Within DFT (r2SCAN), Ag<sub>3</sub>Ga<sub>2</sub> (Pnma) is found to have an unscreened Drude plasma energy of 5.65 eV, a smallest eigenvalue of the unscreened plasma frequency tensor of 4.81 eV, a ħω of the lowest plasmon of 9.84 eV, a plasmonic quality factor −ε<sub>1</sub>/ε<sub>2</sub> at 633 nm of 1.5, a solar absorptivity of the opaque material of 20 % and a light transmittance τ<sub>v</sub> of a 10 nm layer of 20 %.
Th3P4-type Nd<sub>3</sub>S<sub>4</sub> was studied in DFT (r2SCAN), where its unscreened Drude plasma energy equals 2.52 eV, its ħω of the lowest plasmon equals 0.91 eV, its width Δ(ħω) of the transparency band above the plasmon equals 0.00 eV, its solar absorptivity of the opaque material equals 71 %, its light transmittance τ<sub>v</sub> of a 10 nm layer equals 76 % and its mean interband ε″ (800–2500 nm) equals 5.6.
Ru<sub>4</sub>InSn<sub>6</sub> (I-42m) was studied in DFT (r2SCAN), where its unscreened Drude plasma energy equals 1.73 eV, its smallest eigenvalue of the unscreened plasma frequency tensor equals 1.19 eV, its ħω of the lowest plasmon equals 15.97 eV, its solar absorptivity of the opaque material equals 53 %, its light transmittance τ<sub>v</sub> of a 10 nm layer equals 25 % and its spectral width of the hyperbolic regime equals 0.00 eV.
Within DFT (r2SCAN), ZrTaCu (P4/nmm) is found to have an unscreened Drude plasma energy of 4.98 eV, a smallest eigenvalue of the unscreened plasma frequency tensor of 3.48 eV, a ħω of the lowest plasmon of 18.40 eV, a solar absorptivity of the opaque material of 42 %, a light transmittance τ<sub>v</sub> of a 10 nm layer of 18 % and a spectral width of the hyperbolic regime of 0.00 eV.
Within r2SCAN+U, Mn<sub>2</sub>ScO<sub>6</sub> (P-31m) is found to have an unscreened Drude plasma energy of 1.13 eV, a smallest eigenvalue of the unscreened plasma frequency tensor of 1.07 eV, a ħω of the lowest plasmon of 1.09 eV, a width Δ(ħω) of the transparency band above the plasmon of 0.00 eV, a solar absorptivity of the opaque material of 78 % and a light transmittance τ<sub>v</sub> of a 10 nm layer of 84 %.
La<sub>2</sub>GaSi<sub>3</sub> (Pmm2) was studied in DFT (r2SCAN), where its unscreened Drude plasma energy equals 4.59 eV, its smallest eigenvalue of the unscreened plasma frequency tensor equals 3.42 eV, its ħω of the lowest plasmon equals 13.67 eV, its plasmonic quality factor −ε<sub>1</sub>/ε<sub>2</sub> at 633 nm equals 0.54, its solar absorptivity of the opaque material equals 39 % and its light transmittance τ<sub>v</sub> of a 10 nm layer equals 36 %.
BaScV<sub>2</sub>O<sub>8</sub> (P-3m1) was studied in DFT (r2SCAN), where its unscreened Drude plasma energy equals 1.10 eV, its smallest eigenvalue of the unscreened plasma frequency tensor equals 0.81 eV, its ħω of the lowest plasmon equals 0.96 eV, its width Δ(ħω) of the transparency band above the plasmon equals 3.22 eV, its solar absorptivity of the opaque material equals 86 % and its light transmittance τ<sub>v</sub> of a 10 nm layer equals 95 %.
Pd<sub>3</sub>BiSb (C2/m) was studied in DFT (r2SCAN), where its unscreened Drude plasma energy equals 4.58 eV, its smallest eigenvalue of the unscreened plasma frequency tensor equals 4.11 eV, its ħω of the lowest plasmon equals 13.13 eV, its plasmonic quality factor −ε<sub>1</sub>/ε<sub>2</sub> at 633 nm equals 0.46, its solar absorptivity of the opaque material equals 35 % and its light transmittance τ<sub>v</sub> of a 10 nm layer equals 28 %.